Simulation summary

Within r2SCAN+rVV10, C20H34N4O18U2 [P-1, triclinic] is found to have an elastic constant (C24) of -0.3 GPa, an elastic constant (C25) of 0.2 GPa, an elastic constant (C26) of 1.8 GPa, an elastic constant (C34) of 0.5 GPa, an elastic constant (C35) of -6.3 GPa and an elastic constant (C36) of -4.0 GPa.